DFT results

We ran PET-OMat-S (machine-learned potential) on Ir12SnGe3 (P-42m, no. 111) and found that its cell volume V is 239.6 Å³, its number of formula units Z is 1 and its volume per atom is 14.98 Å³.

When alpha-formamidinium tin iodide (Amm2, no. 38) is calculated with r2SCAN+rVV10, the volume of the unit cell (Z = 2) is 508.1 Å³.

We ran DFT-HSE06 on CsLaW2O8 (P4/nnc) and found that its unit cell volume (Z = 2) is 423.4 Å³.

We ran SevenNet-0 (machine-learned potential) on RuNi2Pt3 (Amm2, no. 38) and found that its unit cell volume is 167.3 Å³, its number of atoms in the cell is 12 and its volume per atom is 13.94 Å³.

When Sr2Cu4Zn5 (C2/m, no. 12) is calculated with DFT-r2SCAN, the volume of the unit cell is 418.2 Å³, the number of atoms in the cell is 22 and the volume per atom is 19.01 Å³.

We ran DFT-r2SCAN on ZnHf6N4 (Cmcm, no. 63) and found that its unit cell volume is 600.2 Å³ and its number of atoms in the cell is 44.

When SrAl2Si2 (P-3m1, no. 164) is calculated with CHGNet 0.3.0 (machine-learned potential), the unit-cell volume is 114.9 Å³ and the number of formula units Z is 1.

We ran DFT-PBEsol on Cd2ZnSSe2 (Imm2, no. 44) and found that its volume of the conventional unit cell (12 atoms) is 298.1 Å³.

We ran r2SCAN+rVV10 on LiBI4 (I-4, no. 82) and found that its unit cell volume (Z = 2) is 417.1 Å³.

When Sr3Pd7Al2 (R-3m, no. 166) is calculated with DFT-r2SCAN, the cell volume (hexagonal axes, Z = 3) is 702.7 Å³.

When CuGaS2 (P3m1) is calculated with DFT (LDA), the cell volume is 72.26 Å³ and the number of atoms in the cell is 4.

We ran DFT-r2SCAN on EuPd (Cmcm, no. 63) and found that its unit cell volume is 198.7 Å³ and its number of formula units Z is 4.